1. ordered Cs0.5Rb0.5CoCl4 (#2): r2SCAN+U+rVV10 shifted to the HSE06 gap calculated absorption onset energy minus bandgap 0.04 eV, direct optical absorption onset E_onset at 10 μm⁻¹ 2.95 eV, optical absorption coefficient for vertical transitions at a wavelength of 589 nm 0.00 per μm, ideal PCE at 0.5 μm absorber thickness (direct transitions only) 9.3 %
2. HfIn3N4 (Pm-3m): DFT (PBEsol) lowest Γ-point phonon frequency excluding acoustic modes (imaginary reported as negative) 102.9 cm-1
3. amorphous Hf0.44Al0.34Ta0.22O1.94: r2SCAN+rVV10 (remark: a learned potential made the glass) mass density ρm 7.429 g/cm^3, tensile modulus 143 GPa, average cation coordination number 5.74, average bond length 2.002 angstrom, formation energy E_f -3.40 eV/atom
4. Ba6AsS2I3 (#12): hybrid DFT (HSE06) calculated band gap 0.00 eV
5. Heusler InZrNi2 (111) surface (#225), terminated by half a plane of In, with Ni beneath: DFT (r2SCAN) scalar surface stress ½ Tr f (positive if tensile) 2.2 N/m
6. CoAl2O4(110) (Fd-3m)/GaAs(110) (F-43m): r2SCAN+rVV10 with HSE06 band edges hole barrier from CoAl2O4 into GaAs -2.22 eV, electron barrier from GaAs into CoAl2O4 1.56 eV
7. CdZnMg4O6 (#6): PBEsol+D3(BJ) (remark: doubtful: it includes the strain energy of another functional's geometry) formation enthalpy -2.29 eV/atom
8. AgTiZr (#107), +2% uniaxial strain along [100]: PET-OMat-S (machine-learned potential) lowest Γ-point phonon frequency excluding acoustic modes (imaginary reported as negative) 115.9 cm-1
9. AlMnCa2S5 (#36): DFT (r2SCAN) average Bader volume of Ca 13.7 Å³, average Bader volume of Mn 10.7 Å³, average Bader volume of Al 5.0 Å³, average Bader volume of S 28.8 Å³
10. Ni3Ir4V (#139): DFT (r2SCAN) incompressibility 299 GPa
11. BiNi2Ca6 (#71): DFT (r2SCAN) Ca 3d partial density of states at the Fermi level per eV per Ca atom 0.35, Ni 3d partial density of states at the Fermi level per eV per Ni atom 0.40, Bi 6s partial density of states at the Fermi level per eV per Bi atom 0.008, Bi 6p partial density of states at the Fermi level per eV per Bi atom 0.18
12. Co6ScGe6 (#191): DFT (r2SCAN) (remark: the magnetic order is undecided) net spin moment 0.00 μB/atom
13. Tl2Pb3ZrSe6 (C2/m): r2SCAN+rVV10 calculated band gap 0.84 eV
14. Ru6NbTi (#123): hybrid DFT (HSE06) formation enthalpy -0.21 eV/atom
15. TmPb2SbO6 (#12): DFT (r2SCAN) electron effective mass mn* (density of states) 0.39 m₀, effective density of states for electrons at T = 300 K 6.1e+18 per cm³, energy offset of the second conduction band from the first 1.33 eV
16. SnPt8Sr3 (#160): DFT (r2SCAN) principal component of the electric field gradient at the tin site -6.43 ×10²¹ V/m², EFG asymmetry parameter η at the Sn site 0.00
17. Ba2Cu2O3, (100) film, about 13 Å thick (on the ordered crystal's own axes), with Ca for the outermost Ba: SG4 E_vac − E_CBM 2.42 eV
18. LiB6C (#38): DFT (r2SCAN) formation enthalpy -0.27 eV/atom
19. InZnCsF6 (#149): SevenNet-l3i5 (machine-learned potential) volume per atom 20.0 Å^3/atom
20. amorphous Zn0.6Hf0.4O1.4/GaN heterojunction: r2SCAN with hybrid band edges (remark: a learned potential made the glass; this method failed a lab check: barrier for electrons) electron barrier from GaN into Zn0.6Hf0.4O1.4 0.772 eV
21. ordered Ba0.5Sr0.25Ca0.25Te (#139): DFT (LDA) (remark: doubtful: it includes the strain energy of another functional's geometry) formation enthalpy -1.70 eV/atom
22. PuSrO4 (#12): DFT (r2SCAN) vibrational free energy F_vib at T = 50 K 58 meV per atom, vibrational free energy F_vib at T = 100 K 56 meV per atom, vibrational free energy F_vib at T = 200 K 46 meV per atom, vibrational free energy F_vib at T = 298 K 28 meV per atom, vibrational free energy F_vib at T = 600 K -66 meV per atom, vibrational free energy F_vib at T = 1000 K -247 meV per atom
23. PdInF3 (#221): hybrid DFT (HSE06) maximum zone-centre vibrational frequency of the computational cell 419.5 cm-1
24. LiCeB3H12Cl (#217): DFT (r2SCAN) average Bader volume of Li 3.6 Å³, average Bader volume of Ce 19.3 Å³, average Bader volume of B 4.0 Å³, average Bader volume of H 11.1 Å³, average Bader volume of Cl 30.7 Å³